First-principles data

r2SCAN meta-GGA predicts that the barium strontium zinc fluoride BaSrZnF6 [P-31c, no. 163] has an effective hole mass parallel to the ab plane of 12 m_0 and a c-axis hole effective mass of 6.3 m_0. r2SCAN+rVV10 predicts that Na2Cu2SeS [Pmmn] has a calculated Kane energy at the minimum direct band gap of 3.56 eV. r2SCAN meta-GGA predicts that the (31-1) surface of zirconium zinc oxide Zr4Zn2O [C2/m, no. 12] (remark: on (31−1), with the saddle 0.40 eV below the gas) has a DFT-r2SCAN reaction barrier for H2 dissociation starting from the free molecule and clean surface of 0 eV. HSE06 hybrid DFT predicts that InAlHg4Sr2Si2 [C2, no. 5] has a volume per atom of 24 Å³/atom. r2SCAN meta-GGA gives the palladium aluminum antimonide Pd5AlSb [P4/mmm, no. 123] a Drude plasma frequency of 4.42 eV, an rms Fermi velocity ⟨v_F²⟩^(1/2) of 6.82 ×10⁵ m/s, a ρ·λ of 18.6 ×10⁻¹⁶ Ω m², a lowest free-carrier plasma energy of 4.26 eV, a plasma frequency along the direction where it is highest of 4.50 eV and a ρ × λ (best axis) of 17.5 ×10⁻¹⁶ Ω m². r2SCAN meta-GGA predicts that the gadolinium manganese germanide GdMn2Ge2 [I4/mmm, no. 139] has a volume per atom of 18 Å³/atom. r2SCAN+rVV10 gives C19H16O [Cc] an electron density-of-states effective mass of 2.9 m_0, a NC (300 K) of 1.3e+20 per cm³, a spacing of the two lowest CBs of 0.37 eV, a hole effective mass of 19 m_0, a density-of-states mass md* for holes of 12 m_0 and a Nv at room temperature of 1.1e+21 per cm³. r2SCAN+U gives the silver manganese fluoride AgMnF4 [I41md, no. 109] a Nv at room temperature of 6.9e+19 per cm³, a ΔE to next VB (same spin) of 0.27 eV and an E_VBM − E_VBM(opposite spin) of 0.35 eV. r2SCAN meta-GGA gives the erbium vanadium boride ErVB4 [Pbam, no. 55] a Drude plasma frequency of 1.86 eV, an rms Fermi velocity ⟨v_F²⟩^(1/2) of 2.90 ×10⁵ m/s, a ρ·λ of 44.7 ×10⁻¹⁶ Ω m², a lowest free-carrier plasma energy of 1.44 eV, a plasma frequency along the direction where it is highest of 2.31 eV and a ρ × λ (best axis) of 32.5 ×10⁻¹⁶ Ω m². r2SCAN+U predicts that Ag7FeF12 [R-3] has a density of states at the Fermi energy of 0.26 per eV per atom. r2SCAN shifted to the HSE06 gap predicts that niobium pentoxide [C2, no. 5] has a refractive index in the long-wavelength limit of 2.42, a high-frequency relative permittivity of 5.87, a RI at 589 nm of 2.52, an optical birefringence (λ → ∞) of 0.322, a birefringence value (Δn) at λ = 589 nm of 0.357 and a reciprocal dispersive power of 20. When Nb2O5 (B, C2/c) is measured, the refractive index is 2.64 (at 632.8 nm). r2SCAN meta-GGA gives V5PdPt4 [P4/mmm] an enthalpy of formation of -0.6 eV atom⁻¹.